Calculated properties

B2 ScCu (space group Pm-3m), (111) surface, outermost layer Cu, subsurface Sc; r²SCAN; work function Φ: 3.51 eV
rhombohedral Sb2TeSe2 (0001)/cubic C (110) junction; r2SCAN+rVV10 with HSE06 band edges; barrier height for holes going from Sb2TeSe2 to C: 1.12 eV; barrier height for electrons going from C to Sb2TeSe2: -3.68 eV
LiHSeO3 (space group P2_12_12_1); r²SCAN; largest linear electro-optic coefficient: 0.64 pm/V; maximum electro-optic figure of merit n³r: 2.73 pm/V; maximum electro-optic figure of merit n³r/ε (ε along the field): 0.47 pm/V
barium bismuth ruthenium oxide (Ba3Bi2RuO9) (space group P-1); r²SCAN; Ru–O nearest-neighbor distance: 1.95 angstrom; Bi–O nearest-neighbor distance: 2.09 angstrom; Ba–O nearest-neighbor distance: 2.73 angstrom
R-3m NaHoS2(10-14) on Pnma La2TiO5(010); r2SCAN+rVV10; ideal work of separation (W_sep): 0.800 J/m²; minimum atom–atom distance between film and substrate: 2.21 angstrom; interface dipole: 1.69 eV
Ti2Se3S3 (space group Pm), (101) surface; r²SCAN; specific surface energy: 0.09 J/m²
CoPdPt2O6 (space group Cmmm), at 600 K; r2SCAN+U; a-axis lattice thermal conductivity: 9.8 W/m-K; κ_lat (b axis): 8.5 W/m-K; κL,c: 16 W/m-K
sodium strontium tantalum oxide (NaSr3TaO6) (space group R-3c), evaluated at temperature T = 600 K; r²SCAN; median mean free path of heat-carrying phonons: 14 nm; median vg of heat-carrying phonons: 2.9 km/s; median lifetime of heat-carrying phonons: 3.9 ps
erbium silver germanide (ErAgGe) (space group P-62m); r2SCAN+SOC (remark: The undoped crystal's own electrons and holes change the coefficient by 10 μV/K or more up to 10²⁰ per cm³ at 300 K, up to 10²¹ at 600 K and up to 10²¹ at 900 K, and the second set's often at heavier doping and lower temperature too. Those values, of which some even have their sign reversed, hang on the overlap, and on giving electrons and holes the same relaxation time. r2SCAN can close a real gap. In the DFT code and without spin-orbit coupling, HSE06 gives these bands no gap); equilibrium electron-hole pair density of the undoped crystal at 300 K: 1.7e+20 per cm³; equilibrium electron-hole pair density of the undoped crystal at 600 K: 2.4e+20 per cm³; equilibrium electron-hole pair density of the undoped crystal at 900 K: 3.2e+20 per cm³
Sn(PO4)(OH) (space group P-1); r²SCAN; theoretical Eg^dir (with SOC): 4.11 eV
cubic BaO (100)/orthorhombic MgTi2O5 (001) junction; r2SCAN+rVV10 with HSE06 band edges; barrier height for holes going from BaO to MgTi2O5: 1.40 eV; barrier height for electrons going from MgTi2O5 to BaO: 0.175 eV
niobium carbide (Nb2C) (space group Pnma), evaluated at temperature T = 600 K; r²SCAN; median group velocity vg of the heat carriers in the direction of maximum thermal conductivity: 1.9 km/s; median lifetime of heat-carrying phonons along the direction of highest thermal conductivity: 25 ps
gold arsenide (Au3As) (space group Pmmn); r²SCAN; bulk modulus: 75 GPa
K3SbCl7 (space group Cm); r2SCAN+rVV10; effective mass of electrons: 14.00 m₀
CeBS3 (space group Pna2_1), evaluated at temperature T = 600 K; r²SCAN; median mean free path of heat-carrying phonons: 12 nm; median vg of heat-carrying phonons: 2.5 km/s; median lifetime of heat-carrying phonons: 4.0 ps
Cu2InAlTe4 (space group I-4), (110) surface; r²SCAN; specific surface energy: 0.38 J/m²
Sb2TeS2 (space group R-3m); GW (G0W0@r2SCAN); theoretical band gap: 1.16 eV
Ti-Cr compound Ti2Cr (space group Cmcm); HISS; lowest ω_opt(Γ) (< 0 if imaginary): 58.52 cm⁻¹
Sc4Te3 (space group Cmmm); a calculation of the electrons' pair interaction (RPA screening on LDA's bands); electron-electron repulsion parameter μ: 0.51
Na3BP2 (space group P21/c); r²SCAN; r2SCAN band gap before spin-orbit correction: 2.30 eV
Pd6AlSn2 (space group P-62m); r²SCAN; Pd 4d partial density of states at the Fermi level per eV per Pd atom: 0.20; Al 3p partial density of states at the Fermi level per eV per Al atom: 0.31; Sn 5s partial density of states at the Fermi level per eV per Sn atom: 0.084; Sn 5p partial density of states at the Fermi level per eV per Sn atom: 0.40
K2(OH)Br (space group P2_1/m), missing Br atom (VBr), at the allowed chemical potentials that minimize its formation energy; r2SCAN with HSE06 band edges; defect formation energy at the valence band maximum (q = +1): -3.60 eV; defect formation energy at the valence band maximum (q = 0): 0.35 eV; defect formation energy at the valence band maximum (q = -1): 5.56 eV
tantalum tungsten sulfide (TaWS4) (space group Amm2); r2SCAN+rVV10; n(Ta 5d) per atom summed over filled states: 3.9; n(W 5d) per atom summed over filled states: 4.9; normalized first moment of the occupied W 5d projected density of states about EF: -3.21 eV; n(S 3p) per atom summed over filled states: 4.4; normalized first moment of the occupied S 3p projected density of states about EF: -3.36 eV
NiSiTe (space group Pca2_1); r2SCAN+SOC (remark: The undoped crystal's own electrons and holes change the coefficient by 10 μV/K or more up to 10²¹ per cm³ at 300 K, up to 10²¹ at 600 K and up to 10²¹ at 900 K, and the second set's often at heavier doping and lower temperature too. Those values hang on the overlap, and on giving electrons and holes the same relaxation time. r2SCAN can close a real gap. HSE06 gives these bands no gap); undoped c-axis Seebeck coefficient at 300 K: 36 uV/K; undoped c-axis Seebeck coefficient at 600 K: 56 uV/K; undoped c-axis Seebeck coefficient at 900 K: 54 uV/K